{"compound": "Cs2Re2S5", "space_group": "No. 167", "method": "Meep, on r²SCAN+rVV10 with the gap of HSE06", "extinction ratio of the wire-grid polarizer at 193 nm [dB]": 31.6, "wire grid polariser transmission at 193 nm [%]": 30}